crystal & symmetry & system & functional & remark & result \\
\hline
Ca$_{2}$Pt$_{3}$O$_{8}$ (calcium platinum oxide) & No. 12 & - & DFT-r2SCAN & - & ratio of bulk modulus to shear modulus 2.95; v$_{l}$ 4.96 km s⁻¹; transverse speed of sound 2.40 km s⁻¹; mean sound velocity v$_{m}$ 2.69 km s⁻¹; Debye temperature (Θ$_{D}$) 340 K; minimum lattice thermal conductivity κ$_{min}$ 0.98 W m⁻¹ K⁻¹ \\
diiron silicide & No. 62 & - & r2SCAN + SOC & - & net spin magnetization 1.53 T \\
Rb$_{3}$Mn$_{2}$Cl$_{4}$F$_{3}$ & No. 44 & - & DFT-HSE06 & - & calculated band gap 5.53 eV \\
RbAcSiO$_{4}$(001) slab & No. 62 & - & DFT-r2SCAN & - & E$_{surf}$ 0.85 J/m² \\
BaZnCd3 & I4mm & on the lattice of BaZnIn3 & PET-OMat-S (machine-learned potential) & - & min. optical phonon freq. at Γ (imag. as negative) 43.25 cm^-1 \\
Ti$_{4}$ZrC$_{4}$ (titanium zirconium carbide) & No. 87 & - & GFN1-xTB (tight binding) & - & min. optical phonon freq. at Γ (imag. as negative) 172.6 cm^-1 \\
GeAs2Se4 & R-3m & - & r2SCAN+D4 & - & modulus of rigidity 27 GPa; modulus of elasticity 67 GPa \\
NiAuSe$_{4}$ (nickel gold selenide) & No. 10 & - & DFT-HSE06 & - & calculated band gap 0.00 eV \\
AlRhF$_{6}$ (aluminum rhodium fluoride) & No. 148 & - & DFT-r2SCAN & - & aluminum phonon band centre 446 cm^-1; rhodium phonon band centre 264 cm^-1; fluorine phonon band centre 362 cm^-1 \\
CsOsF6 & R-3 & - & GAM & - & net magnetization 0.38 Bohr magnetons per atom \\
a-Hf$_{0.54}$Y$_{0.38}$Al$_{0.08}$O$_{1.309}$N$_{0.307}$ & - & - & r2SCAN with HSE06's shift & a learned potential made the glass & calculated E$_{g}$ (Tauc) 4.162 eV; refractive index at a wavelength of 633 nm 2.144 \\
YRhO3 & Pnma & gap: own, wavelength: 193, period: 100, width: 30, height: 150 & r2SCAN with the gap of VASP's r2SCAN, with independent particles & - & film refractive index at 193 nm 2.07; k (film, λ = 193 nm) 1.36 \\
Y2CrMnSi2C & Cm & - & DFT-r2SCAN & - & elastic modulus c$_{46}$ 8.5 GPa \\
Sr$_{2}$LaIn$_{2}$Sb$_{4}$ (strontium lanthanum indium antimonide) & No. 12 & - & r2SCAN+rVV10 & - & C$_{abs}$/V of a small sphere in water (400–700 nm) 11 μm²/μm³; C$_{abs}$/V of a small sphere in water (700–1350 nm) 5.0 μm²/μm³ \\
ScZr2Ag & P4mm & - & DFT-r2SCAN & - & principal EFG component V$_{zz}$ at the Sc site 0.10 ×10²¹ V/m²; η$_{Q}$(Sc) 0.00; magnitude of C$_{Q}$(Sc) 0.547 MHz; highest nuclear quadrupole resonance frequency of scandium 0.117 MHz; principal EFG component V$_{zz}$ at the Ag site -4.05 ×10²¹ V/m²; η$_{Q}$(Ag) 0.00 \\
ruthenium tetrabromide & No. 65 & - & r2SCAN+rVV10 & - & energy above the convex hull 0.0 meV/atom; cohesive energy (E$_{coh}$) 2.88 eV/atom; density 5.11 g/cm^3 \\
intermetallic MnAu$_{4}$In & No. 123 & - & DFT-r2SCAN & - & density 14.7 g/cm^3 \\
intermetallic CrPt$_{6}$Ga & No. 123 & - & DFT-r2SCAN & - & principal EFG component V$_{zz}$ at the Ga site -0.21 ×10²¹ V/m²; η$_{Q}$(Ga) 0.00 \\
intermetallic Y$_{3}$Ga & No. 221 & - & DFT-r2SCAN & - & formation energy from the elements -0.26 eV/atom \\
MgSc$_{2}$HfS$_{6}$ (magnesium scandium hafnium sulfide) & No. 146 & - & DFT-r2SCAN & - & magnitude of C$_{Q}$(Hf) 140 MHz; highest nuclear quadrupole resonance frequency of hafnium 30.0 MHz \\
intermetallic Ru$_{3}$AlCo$_{3}$ & No. 160 & uniaxially strained by -3.6% along [0001], zero transverse strain & DFT-PBEsol & not the ground state & calculated band gap 0.00 eV \\
Ti$_{2}$Pd/ZnO(10$\bar{1}$0) & - & - & DFT-r2SCAN & - & specific interface energy γ$_{i}$ -1.62 J/m² \\
Si3C2Ge & C222 & at 3 GPa & DFT-PBEsol & - & calculated band gap 0.00 eV \\
Hg$_{2}$Te (mercury telluride) & No. 115 & - & r2SCAN+rVV10 & - & mean atomic volume 31.1 Å³ per atom \\